| Compound | Symmetry | Method | Remark | Result |
|---|---|---|---|---|
| corundum O$_{3}$V$_{2}$ | R$\bar{3}$c | SevenNet-l3i5 (machine-learned potential) | doubtful: it relaxed to a cell whose proportions differ from the given one's by over 8% | unit-cell volume (hexagonal axes, Z = 6) 321.8 Å³ |
| Au$_{4}$Nb | C2/m | GGA-PBEsol | - | cell volume (Z = 2) 169.6 Å³ |
| CuGaSe$_{3}$Zn | C222$_{1}$ | r2SCAN+rVV10 | - | unit cell volume (Z = 4) 523.4 Å³ |
| Ge$_{3}$Mg$_{8}$Sn | Pm$\bar{3}$m | PET-OMAD-S (machine-learned potential) | - | volume of the unit cell 269.4 Å³; number of formula units Z 1 |
| CsF$_{6}$KSi | F$\bar{4}$3m | LAK | - | volume of the conventional unit cell (36 atoms) 614.1 Å³; volume per atom 17.06 Å³ |
| CuAgZnSnS4 | P21 | PET-OMat-S (machine-learned potential) | - | cell volume V (Z = 2) 351.9 Å³; volume per atom 21.99 Å³ |
| CuMgZn | Imma | GGA-PBEsol | - | volume of the conventional unit cell 176.8 Å³; number of formula units Z 4; volume per atom 14.73 Å³ |
| Bi$_{2}$CuMn$_{2}$Ni | P$\bar{4}$m2 | SevenNet-0 (machine-learned potential) | - | conventional cell volume (Z = 1) 119.4 Å³ |
| ordered Ga$_{0.25}$Al$_{0.75}$Sb | R3m | GGA-PBEsol | - | conventional cell volume (hexagonal axes) 696.6 Å³; number of atoms in the cell 24 |
| GaIn$_{2}$N$_{4}$Sc | Pmm2 | SevenNet-0 (machine-learned potential) | - | conventional cell volume 95.91 Å³; number of formula units Z 1; volume per atom 11.99 Å³ |
| BaPt2Cu3 | P6/mmm | SG4 | - | unit cell volume 103.8 Å³; number of formula units Z 1 |
| NbO$_{6}$SbSr | P312 | GGA-PBEsol | - | unit cell volume (9 atoms) 130.2 Å³; volume per atom 14.47 Å³ |
| F$_{5}$GaSr | Immm | HSE | - | cell volume V (Z = 2) 224.6 Å³; volume per atom 16.04 Å³ |
| CsCl-type BrK | - | optB86b-vdW | - | unit cell volume 61.44 Å³; number of formula units Z 1; volume per atom 30.72 Å³ |
| Ni$_{3}$Sb$_{4}$U$_{3}$ | I$\bar{4}$3d | GGA-PBE | - | unit cell volume (40 atoms) 831.6 Å³ |
| Ga$_{2}$O$_{6}$SiZn | I4/m | LDA | - | unit-cell volume (Z = 2) 198.0 Å³ |
| HfZrNb4Al8 | P4/mmm | SevenNet-0 (machine-learned potential) | - | volume of the conventional unit cell 250.2 Å³; number of formula units Z 1 |
| Ni3Sn2P2 | R-3m | r²SCAN | - | volume of the conventional unit cell (hexagonal axes, 21 atoms) 325.3 Å³ |
| In$_{4}$Mg$_{3}$Te$_{9}$ | C2 | r2SCAN+rVV10 | - | unit cell volume (32 atoms) 1119 Å³; volume per atom 34.98 Å³ |
| Fe$_{3}$IrSc$_{11}$ | Fm$\bar{3}$m | GGA-PBE | - | unit cell volume (Z = 8) 2317 Å³ |
| C$_{7}$Cl$_{5}$N | Pc | rVV10 | - | unit cell volume (Z = 2) 463.0 Å³ |
| Ge$_{5}$Li$_{4}$O$_{12}$ | P$\bar{1}$ | r²SCAN | - | cell volume (42 atoms) 415.4 Å³ |
| AsIn$_{4}$P$_{2}$Sb | Cm | PBE+D3 | - | conventional cell volume 470.3 Å³; number of atoms in the cell 16; volume per atom 29.39 Å³ |
| As$_{4}$Ba$_{3}$Zn$_{2}$ | C2/m | GGA-PBE | - | unit-cell volume 519.9 Å³; number of atoms in the cell 18 |
| AgGe$_{2}$Nb | P4/nmm | r²SCAN | - | cell volume (Z = 2) 134.3 Å³ |
| Ba$_{3}$CaGe$_{2}$O$_{8}$ | P$\bar{3}$m1 | MACE-MPA-0 (machine-learned potential) | - | unit cell volume 234.4 Å³; number of formula units Z 1 |
| Fe$_{3}$N | C222$_{1}$ | r²SCAN | - | cell volume (Z = 4) 167.5 Å³ |
| HfW31 | Fm-3m | r²SCAN | - | unit cell volume (Z = 4) 2049 Å³ |
| AlCoGe | P4/nmm | HSE | - | unit cell volume (Z = 2) 84.77 Å³; volume per atom 14.13 Å³ |
| Ga$_{5}$InN$_{6}$ | Cm | GFN1-xTB (tight binding) | - | cell volume (24 atoms) 326.0 Å³ |
| CaNi$_{2}$ScSi$_{4}$ | Amm2 | r²SCAN | - | unit-cell volume 250.6 Å³; number of formula units Z 2 |
| HfZrTaS6 | Cm | PBE+D3(BJ) | - | volume of the unit cell (Z = 2) 367.9 Å³ |